First-principles data

Within r2SCAN, Zr2TaWN2 in P4mm is found to have a crystallographic density Dx of 10.77 g/cm^3, an average nearest-neighbor distance ⟨dNN⟩ of 2.242 Å, a cell length a of 3.024 Å, a lattice parameter c of 9.697 Å and a mean distance between the Zr site and its first-shell neighbors of 2.402 Å.
Within PBE, PbGaSiH in P3m1 is found to have a lowest zone-center optical phonon frequency (negative if imaginary) of -28.85 cm^-1.
RbBiHgSe3 in Cmcm was studied in r²SCAN+rVV10, where its atomic volume equals 30 A^3/atom.
Within PBEsol, B2 CsCl is found to have a bulk modulus of 19 GPa. Experiment gives it a bulk modulus of 17.4 GPa (shock wave).
Within r2SCAN, NaLiZnSe2 in I-4m2 is found to have a net magnetization of 0.0 μ_B/atom.
Within RPBE, VTaCP in P-6m2 is found to have a computed energy gap of 0.0 eV.
CuGaSiSe4 in I-4 was studied in HSE06 with spin-orbit coupling, where its computed energy gap equals 2.5 eV.
BaMg2As2 in P-3m1 (with the lattice vectors of BaMg2Sb2) was studied in PBE+D3(BJ), where its computed minimum direct band gap equals 0.827 eV.